First-principles data

WC-type NbN by r²SCAN with spin–orbit coupling (remark: The undoped crystal's own electrons and holes change the coefficient by 10 μV/K or more up to 10²⁰ per cm³ at 300 K, up to 10²¹ at 600 K and up to 10²¹ at 900 K, and the second set's often at heavier doping and lower temperature too. Those values hang on the overlap, and on giving electrons and holes the same relaxation time. r2SCAN can close a real gap. HSE06 gives these bands no gap) -> undoped Seebeck coefficient (a, 300 K) 27 μV/K, undoped Seebeck coefficient (a, 600 K) 45 μV/K, undoped Seebeck coefficient (a, 900 K) 56 μV/K, undoped Seebeck coefficient (c, 300 K) 37 μV/K, undoped Seebeck coefficient (c, 600 K) 62 μV/K, undoped Seebeck coefficient (c, 900 K) 75 μV/K
EuZn$_2$Ge$_2$ (I4/mmm) by r²SCAN -> interband ε2 (3 eV) 22, interband ε2 (5 eV) 8.3
MgInBi (Pnma), neutral antisite In on the Bi sublattice, 24-atom cell, from the pure elements by PET-OMAD-S (machine-learned potential) -> defect formation energy 0.44 eV
Nb2VC2 (C2/c) by r²SCAN -> bulk modulus 227 GPa
CoPtNi6 (P-6m2) by rMS-RPBEl -> volume 11.3 Å³/atom
La$_3$Rh$_2$Cu$_2$Ge$_2$Si$_2$ (Immm) by r²SCAN -> field gradient Vzz (Rh) -3.28 ×10²¹ V/m², field gradient's asymmetry (Rh) 0.20, field gradient Vzz (Cu) 6.53 ×10²¹ V/m², field gradient's asymmetry (Cu) 0.11, quadrupole coupling size (Cu) 34.7 MHz, highest NQR line (Cu) 17.4 MHz
Ca$_2$NiIr$_4$P$_3$ (P$\bar{4}$m2) by r²SCAN -> states at the Fermi level 0.50 per eV per atom
Nb$_2$Ni (Fmmm), Fmm2 order by optB86b-vdW -> calculated band gap 0.00 eV